Q: What does RPBE give for CoGe2 (Cmce, #64) (compare: mixture)?
A: The volume in RPBE is 14.99 Å³ per atom and the formation energy in RPBE is -0.098 eV per atom.